DFT results

Calculations on AgCoF6 (P-1) with Boltzmann equation in r2SCAN (remark: without scattering by spins) yield a lattice thermal conductivity anisotropy κ_max/κ_min at 300 K (r2SCAN) of 3.74, a minimum over directions of the r2SCAN lattice thermal conductivity (LTC) at 300 K of 1.52 W/(m K) and an average κL at 300 K (BTE, r2SCAN) of 3.73 W/(m K).